Calculated properties

Within HSE, Cl on O's site in MgZnO2 (R-3m) is found to have an ε(+/0) − Ev of 4.45 eV and an Ec − ε(+/0) of 0.02 eV.
The point defect V(O) in monoclinic AlGaO3 (#12) (crystallographic site 4i, (x, y, z) = (0.5, 0, 0.24)) was studied in DD-RSH-CAM (remark: further charges may be stable), where its ε(2+/0) − Ev equals 3.33 eV and its Ec − ε(2+/0) equals 3.69 eV.
The point defect Se(P) in GeP2 (#55) (Wyckoff position 4g (0.16, 0.3, 0)) was studied in r²SCAN+rVV10 with HSE06 band edges (remark: further charges may be stable), where its ε(+/-) − Ev equals 1.54 eV and its Ec − ε(+/-) equals 0.09 eV.
The point defect Cl(S) in Ga2BiS4 (#126) was studied in DD-RSH-CAM, where its ε(+/-) − Ev equals 2.57 eV and its Ec − ε(+/-) equals 1.10 eV.
Within HSE, Hf(In)-V(Ga) in ZnGaInO4 (#10) (ordered alloy phase) (remark: Hf_In–v_Ga can rearrange into a lower defect) is found to have an ε(-/2-) − Ev of 1.39 eV and an Ec − ε(-/2-) of 1.59 eV.
The point defect Li(i) in LiSbF6 (#148) was studied in HSE (remark: further charges may be stable), where its ε(+/0) − Ev equals 6.54 eV and its Ec − ε(+/0) equals 1.22 eV.
The point defect H(i) in monoclinic GeP (#12) was studied in r²SCAN+rVV10 with HSE06 band edges, where its ε(+/-) − Ev equals 0.78 eV and its Ec − ε(+/-) equals 0.33 eV.
Within HSE, the point defect Al(Sn) in chalcopyrite SnMgP2 is found to have an ε(0/-) − Ev of 0.05 eV and an Ec − ε(0/-) of 2.04 eV.